Simulation summary

We ran r2SCAN on Pt2AgAu (P2/m) and found that its volume of the unit cell is 64.60 Å³ and its number of atoms in the cell is 4. When CaLaFeO4 (P4/nmm, #129) is calculated with HSE06, the volume of the unit cell (14 atoms) is 182.4 Å³. When RuC2 (Immm, #71) is calculated with PBEsol, the volume of the unit cell (Z = 2) is 53.57 Å³. We ran LDA on Sc2CuAgO4 (P-6m2, #187) and found that its volume of the unit cell is 101.6 Å³ and its number of formula units Z is 1. We ran r2SCAN on ordered Mn2Sn0.5Ge0.5 (P4/nmm, #129) and found that its volume of the unit cell is 187.2 Å³ and its number of atoms in the cell is 12. When scandium monotelluride (ScTe) (P63/mmc, #194) is calculated with r²SCAN+SOC, the volume of the unit cell (8 atoms) is 203.2 Å³. We ran MEAM (force field) on Si3C5 (P-43m, #215) and found that its volume of the unit cell (8 atoms) is 68.04 Å³. We ran r2SCAN on Hf2NbNi (P4/mmm, #123) and found that its volume of the unit cell is 71.72 Å³ and its number of atoms in the cell is 4. When tetragonal perovskite strontium zirconate is calculated with PET-OMAD-S (machine-learned potential), the volume of the unit cell (Z = 4) is 273.6 Å³ and the volume per atom is 13.68 Å³. When Zn2GeO4 (R-3) is calculated with vdW-DF2, the volume of the unit cell (hexagonal axes) is 1830 Å³, the number of atoms in the cell is 126 and the volume per atom is 14.52 Å³. We ran PBEsol on Re2Al3Si (P4mm, #99) and found that its volume of the unit cell (6 atoms) is 83.04 Å³. When LiBiSe2 (R-3m, #166) is calculated with r2SCAN, the volume of the unit cell (hexagonal axes, Z = 3) is 291.8 Å³ and the volume per atom is 24.32 Å³.